Calculated properties

tetragonal tetrasulfur dinitride (space group P4<sub>2</sub>nm, #102) by r²SCAN+D4 → unit cell volume (Z = 4) 487.7 Å³, volume per atom 20.32 Å³
orthorhombic tin(II) sulfide (space group Pnma, #62) by vdW-DF-cx → unit cell volume 187.9 Å³, number of atoms in the cell 8